Calculated properties

1. beta-strontium cyanamide, at 300 K: r2SCAN meta-GGA median group speed of heat-conducting phonon modes 2.9 km s⁻¹
2. LaV$_3$O$_9$ (#11), at 600 K: r2SCAN meta-GGA median group velocity of heat-carrying phonons along the direction of lowest thermal conductivity 1.6 km s⁻¹, median phonon scattering time for heat-carrying modes in the direction of poorest heat conduction 1.8 ps